Q: What does r2SCAN+rVV10 give for La2Na3NdTe6 (No. 12) (remark: 4f levels left out)?
A: The energy above hull is 0.0 meV/atom, the density is 5.16 g/cm³ and the formation energy with spin-orbit coupling is -1.610 eV/atom.

Q: What does r2SCAN give for Ag2CdF8Ga (No. 10)?
A: The energy above hull is 41 meV/atom, the cohesive energy is 3.48 eV/atom and the density is 5.30 g/cm³.

Q: What does r2SCAN+rVV10 give for Br8CdTl2 (No. 12)?
A: The energy above hull is 49 meV/atom, the cohesive energy is 2.28 eV/atom, the density is 5.27 g/cm³ and the formation energy with spin-orbit coupling is -0.648 eV/atom.

Q: What does r2SCAN+rVV10 give for Cl6Cs2RbY (No. 59)?
A: The energy above hull is 32 meV/atom, the cohesive energy is 3.98 eV/atom and the density is 2.93 g/cm³.

Q: What does r2SCAN+rVV10 give for Cs4PaSe4 (No. 121)?
A: The energy above hull is 87 meV/atom, the cohesive energy is 3.74 eV/atom, the density is 4.51 g/cm³ and the formation energy with spin-orbit coupling is -1.436 eV/atom.

Q: What does r2SCAN+U give for CoNa4O6Te (No. 13)?
A: The energy above hull is 0.0 meV/atom, the density is 4.48 g/cm³ and the formation energy with spin-orbit coupling is -1.706 eV/atom.

Q: What does r2SCAN+rVV10 give for AlBiS4Sr (No. 11)?
A: The energy above hull is 71 meV/atom, the cohesive energy is 4.24 eV/atom, the density is 4.42 g/cm³ and the formation energy with spin-orbit coupling is -1.258 eV/atom.

Task: estimate the r2SCAN+U result for CoO5S (No. 15).
Answer: energy above hull 207 meV/atom and density 3.56 g/cm³

Task: estimate the r2SCAN result for DyEr3Li4S8 (No. 166).
Answer: energy above hull 0.0 meV/atom and density 4.92 g/cm³

Q: What does r2SCAN+rVV10 give for Br2PuS2 (No. 12)?
A: The energy above hull is 22 meV/atom, the cohesive energy is 3.95 eV/atom, the density is 5.30 g/cm³ and the formation energy with spin-orbit coupling is -1.388 eV/atom.

Q: What does r2SCAN+rVV10 give for C4H6N4O8 (P-1)?
A: The energy above hull is 759 meV/atom, the cohesive energy is 4.14 eV/atom and the density is 1.86 g/cm³.

Task: estimate the r2SCAN+rVV10 result for BrI3Tc (No. 11).
Answer: energy above hull 38 meV/atom, cohesive energy 2.76 eV/atom, density 5.55 g/cm³ and formation energy with spin-orbit coupling -0.259 eV/atom

Task: estimate the r2SCAN+rVV10 result for GeTe (No. 63).
Answer: energy above hull 83 meV/atom, cohesive energy 3.27 eV/atom, density 6.02 g/cm³ and formation energy with spin-orbit coupling 0.023 eV/atom
As measured, GeTe (R3m) has a cohesive energy of 589 kJ/mol (heats of formation) and a formation enthalpy of -7.8 kcal/mol, or -0.169 eV/atom (298 K). As measured, GeTe (rhombohedral, R3m) has a density of 6.18 g/cm³ (300 K).

Task: estimate the r2SCAN+rVV10 result for F2O6PtS2 (No. 147).
Answer: energy above hull 79 meV/atom, cohesive energy 4.06 eV/atom, density 4.34 g/cm³ and formation energy with spin-orbit coupling -1.225 eV/atom

Q: What does r2SCAN give for Ag3PS4 (No. 218)?
A: The energy above hull is 27 meV/atom, the cohesive energy is 3.22 eV/atom and the density is 4.83 g/cm³.

Task: estimate the r2SCAN+rVV10 result for LiS5Sn2U (No. 36).
Answer: energy above hull 81 meV/atom, cohesive energy 4.37 eV/atom, density 4.90 g/cm³ and formation energy with spin-orbit coupling -1.054 eV/atom